[r²SCAN] tetragonal Cu2CeLaO2Te2 in P4mm, No. 99: cohesion energy = 5.28 eV atom⁻¹, density = 7.13 g/cm³, formation enthalpy with spin-orbit coupling = -2.036 eV atom⁻¹
[r²SCAN+rVV10] monoclinic IrBa6N in C2/m, No. 12: cohesion energy = 3.49 eV atom⁻¹, density = 4.89 g/cm³, formation enthalpy with spin-orbit coupling = -0.258 eV atom⁻¹
[r²SCAN] orthorhombic ordered Ba0.625Sr0.375 in Cmmm, No. 65: cohesion energy = 1.94 eV atom⁻¹, density = 3.22 g/cm³
[r²SCAN] tetragonal Ca2SrBa3 in P4/mmm, No. 123: cohesion energy = 1.97 eV atom⁻¹, density = 2.83 g/cm³
[r²SCAN] rhombohedral BiEuRa2O6 in R-3, No. 148: cohesion energy = 4.86 eV atom⁻¹, density = 8.98 g/cm³, formation enthalpy with spin-orbit coupling = -2.380 eV atom⁻¹
[AFQMC] CsLi2F3 in I4/mmm: cohesion energy = 4.170 eV atom⁻¹